At the r²SCAN+rVV10 level, Ta4GaTe4S4 (space group F-43m) shows a volume dependence of the magnetic moment, ∂ln m/∂ln V of 1.60 and a bulk modulus of 63.9 GPa.
At the r²SCAN level, Al3Pd2Yb (space group P6/mmm) shows a volume dependence of the magnetic moment, ∂ln m/∂ln V of -1.05 and a bulk modulus of 112 GPa.